Simulation summary

- YNi3Si in P4mm: DFT-r2SCAN number of 4d electrons per yttrium atom in filled states 2.2, Y 4d-band center vs. E$_{F}$ (occupied states) -2.77 eV, number of 3d electrons per nickel atom in filled states 8.9, Ni 3d-band center vs. E$_{F}$ (occupied states) -2.11 eV, number of 3p electrons per silicon atom in filled states 3.1, Si 3p-band center vs. E$_{F}$ (occupied states) -3.91 eV
- W$_{0.5}$Mo$_{0.5}$S$_{2}$/HfS$_{2}$ heterobilayer: r2SCAN+rVV10 with HSE06 band edges (remark: this method failed a lab check: barrier for holes) ΔE$_{v}$ (HfS2 relative to W0.5Mo0.5S2) -0.798 eV
- double perovskite MgLa$_{2}$GeO$_{6}$: DFT-r2SCAN a-axis lattice thermal conductivity at 300 K (r2SCAN, phonon BTE) 2.63 W/mK, κ$_{L}$ along b at 300 K (r2SCAN, phonon BTE) 2.63 W/mK, c-axis lattice thermal conductivity at 300 K from the Boltzmann transport equation with r2SCAN 3.69 W/mK, phonon mean free path at 50% cumulative lattice thermal conductivity at 300 K (BTE, r2SCAN) 5.7 nm, κ$_{L}$ (avg., isotopically pure, 300 K, r2SCAN-BTE) 3.01 W/mK, fractional four-phonon contribution to the inverse lifetime of heat-carrying phonons at 300 K from Boltzmann transport theory at the r2SCAN level 15.5 %
- thallium indium disulfide (TlInS$_{2}$) in R$\bar{3}$m, mobile holes (h⁺): HSE06 + spin-orbit coupling maximum S²σ/τ at 900 K for abs(S) ≥ 100 μV/K 27 ×10¹⁰ W/(m K² s)
- IrRuLaB$_{2}$ in I$\bar{4}$m2, (100)-oriented surface, 3.9 Å thick film: DFT-r2SCAN average nearest-neighbor distance 2.183 Å, distance between the top and bottom atomic planes of the slab 2.267 Å, smallest interatomic separation 2.006 Å
- SnAu$_{4}$Cu in Pmmm: DFT-r2SCAN (remark: elastically unstable) single-crystal elastic constant C44 24.7 GPa, single-crystal elastic constant C55 -5.6 GPa, single-crystal elastic constant C66 27.6 GPa
- BiSb$_{4}$S$_{8}$ in F$\bar{4}$3m: r2SCAN+rVV10 electronic density of states at the Fermi level N(E$_{F}$) 0.72 per eV per atom
- indium tantalate (InTaO$_{4}$) in Cmmm: DFT-PBEsol average lattice thermal conductivity at 300 K 14.11 W/mK, isotropic average of the lattice thermal conductivity tensor at 300 K in the absence of isotopic disorder 14.12 W/mK
- NiFe$_{3}$Y$_{2}$ in R$\bar{3}$m: DFT-r2SCAN λ at the reflectance dip 420 nm, minimum reflectance of the dip 48 %
- ordered Mg$_{0.4}$Cd$_{0.6}$S$_{0.4}$Te$_{0.6}$ in Imm2: DFT-PBEsol lowest zone-centre optic mode frequency (negative when imaginary) 30.51 cm⁻¹
- Zn$_{3}$Pd$_{2}$Ba in Cmcm: DFT-r2SCAN Ba 5d PDOS at E$_{F}$ (states/eV/Ba atom) 1.05, Pd 4d PDOS at E$_{F}$ (states/eV/Pd atom) 0.18, Zn 3d PDOS at E$_{F}$ (states/eV/Zn atom) 0.009
- ordered In$_{0.5}$Al$_{0.25}$Ga$_{0.25}$S in C2, ordering with C2 symmetry, 100% of pairs unlike: DFT-r2SCAN volume per atom 24.7 Å³/atom